Calculations on BaPtAl3 (I4mm) with MACE-MPA-0 (machine-learned potential) yield a conventional cell volume (Z = 2) of 223.0 Å³ and a volume per atom of 22.30 Å³.
With B3LYP, we obtain for Bi3(TeO6)(BO3) (P63) a conventional cell volume of 413.0 Å³ and a number of formula units Z of 2.
Calculations on LiFe3NiP12 (R-3) with r²SCAN yield a conventional cell volume (hexagonal axes) of 696.1 Å³ and a number of atoms in the cell of 51.
Calculations on KSbTe (P2_1/m) with r2SCAN+rVV10 yield a conventional cell volume (Z = 2) of 227.3 Å³.
Calculations on Cr2Ni3Pt3 (Fmmm) with PBEsol yield a conventional cell volume (Z = 4) of 405.8 Å³.
Calculations on V4AgAl11 (P4mm) with PBE yield a conventional cell volume of 240.3 Å³ and a number of formula units Z of 1.
Calculations on strontium peroxide (C2/c) with r²SCAN yield a conventional cell volume (12 atoms) of 179.8 Å³ and a volume per atom of 14.98 Å³.
With r²SCAN, we obtain for HfTaC2 (R-3m) a conventional cell volume (hexagonal axes) of 140.7 Å³, a number of formula units Z of 3 and a volume per atom of 11.72 Å³.